DFT results

Calculations on Cu9Sn2Rh intermetallic in Immm, orthorhombic with HSE06 yield a unit cell volume (Z = 2) of 330.4 Å³ and a volume per atom of 13.77 Å³.
Calculations on Sb2SiSe5 in C2/m, monoclinic with HSE06+D3 yield a conventional cell volume of 824.6 Å³ and a number of atoms in the cell of 32.
With SevenNet-l3i5 (machine-learned potential), we obtain for HfSn3Ge2Si2O16 in C2, monoclinic a conventional cell volume (Z = 2) of 500.0 Å³ and a volume per atom of 10.42 Å³.
With AM05, we obtain for red bronze KMo3O9 a volume of the unit cell (52 atoms) of 759.7 Å³ and a volume per atom of 14.61 Å³.
Calculations on Ti2Ta4Ge2C3N in R-3m, rhombohedral with r2SCAN yield a unit cell volume (hexagonal axes) of 458.6 Å³ and a number of formula units Z of 3.
Calculations on rubidium gallium germanide (RbGa4Ge) in Pmn2_1, orthorhombic with r2SCAN+rVV10 yield a volume of the conventional unit cell of 286.7 Å³ and a number of formula units Z of 2.
With r2SCAN, we obtain for Cu2GaAlSe4 in I-4 a cell volume of 347.4 Å³ and a number of atoms in the cell of 16.
Calculations on Sb2Se in P4/nmm, tetragonal with SCAN+rVV10 yield a unit-cell volume of 161.6 Å³ and a number of atoms in the cell of 6.
Calculations on ordered AlTe0.5Se0.25S0.25 in P3m1, trigonal with PBE+D3(BJ) yield a unit-cell volume of 212.8 Å³ and a number of atoms in the cell of 8.
Calculations on Mg5In2Sn2 intermetallic in C2/m, monoclinic with r2SCAN yield a conventional cell volume of 434.1 Å³, a number of atoms in the cell of 18 and a volume per atom of 24.12 Å³.
With r2SCAN, we obtain for calcium tin sulfide (CaSnS2) in P4/mmm, tetragonal a volume of the unit cell of 95.73 Å³ and a number of atoms in the cell of 4.
With r2SCAN, we obtain for Ni4Au2Ag3 intermetallic in C2/m, monoclinic a cell volume (18 atoms) of 257.3 Å³.
With Stillinger-Weber (force field), we obtain for ZnHgTe2 in R3m a conventional cell volume (hexagonal axes) of 370.6 Å³ and a number of formula units Z of 3.
Calculations on rock-salt CsH in Fm-3m with r2SCAN yield a unit-cell volume (Z = 4) of 259.2 Å³.
With MACE-MPA-0 (machine-learned potential), we obtain for TaZr3C4 in P-6m2 a conventional cell volume (8 atoms) of 116.9 Å³ and a volume per atom of 14.61 Å³.
Calculations on Co3Au3Sn2 intermetallic in P-6m2, hexagonal with PBEsol yield a unit-cell volume of 124.7 Å³, a number of formula units Z of 1 and a volume per atom of 15.59 Å³.
Calculations on cadmium iron oxide (Cd5Fe18O32) in R3m, rhombohedral with r2SCAN+U yield a unit cell volume (hexagonal axes, Z = 3) of 1922 Å³.
With vdW-DF-cx, we obtain for monoclinic Bi2O3 a cell volume V of 325.2 Å³ and a number of atoms in the cell of 20.
Calculations on Ag2In2Se3S in Pm with PET-OMat-S (machine-learned potential) yield a unit cell volume of 226.7 Å³ and a number of formula units Z of 1.
Calculations on K2AgBr7 in I4/mmm with PET-OMat-S (machine-learned potential) yield a volume of the conventional unit cell of 751.9 Å³, a number of atoms in the cell of 20 and a volume per atom of 37.60 Å³.
With r2SCAN, we obtain for bismuth plutonium oxide (Bi6PuO12) in R-3, rhombohedral a conventional cell volume (hexagonal axes, 57 atoms) of 918.8 Å³.
Calculations on tetragonal WO3 in P4/nmm, tetragonal with PBEsol yield a unit cell volume (8 atoms) of 111.5 Å³.
With r2SCAN, we obtain for beryllium vanadium sulfide (BeVS3) in Cmc2_1, orthorhombic a unit cell volume of 464.8 Å³ and a number of atoms in the cell of 20.
With r2SCAN, we obtain for IrTe in P63/mmc a volume of the unit cell of 81.08 Å³ and a number of formula units Z of 2.